Simulation summary

Mg2CdTe3 (Cc) was studied in G0W0 from r2SCAN, where its theoretical band gap by G0W0 to which the spectrum is moved equals 3.26 eV and its theoretical band gap by G0W0 equals 3.26 eV.